Calculated properties

Crystal  Symmetry  Method  Remark  Crystallographic density D$_{x}$ [g/cc]
Ca$_{3}$MgNi$_{2}$  C2/m, monoclinic  r2SCAN+rVV10  elastically unstable  2.72